First-principles data

orthorhombic Ti3TaGe2Si6 [C222] / vdW-DF-cx / density of states within about 0.4 eV of the Fermi energy 0.291 states/eV per atom
monoclinic Nd2(CN2)S2 [C2/m] / r2SCAN / conduction-band effective mass 1.10 m_0
monoclinic Sr2PtAu2 [C2/m] / r2SCAN / average imaginary part of the interband relative permittivity (800–2500 nm) 19
rhombohedral BaMg2Au2Ga2 [R-3m] / r2SCAN / compression modulus 58 GPa
orthorhombic CdSiAsP [I2_12_12_1], electron carriers / r2SCAN + SOC / highest power factor normalised by the relaxation time at room temperature 9.3 ×10¹⁰ W/(m K² s) / highest power factor normalised by the relaxation time at 600 K 33 ×10¹⁰ W/(m K² s) / highest power factor normalised by the relaxation time at 900 K 62 ×10¹⁰ W/(m K² s)
orthorhombic ZrTiPt2Si2 [Pmc2_1], (010)-oriented surface, d_slab = 14.9 Å / r2SCAN / ⟨dNN⟩ 2.507 Å / film thickness measured between the outermost atomic centers 13.57 Å / minimum atomic pair distance r_min 2.365 Å
tetragonal Lu3NiRh2 [P4/mmm] / r2SCAN / shortest Lu–Ni distance 2.85 Å / shortest Lu–Rh distance 2.88 Å
tetragonal CoPt6Al [P4/mmm] / r2SCAN / net spin moment 0.44 μB/atom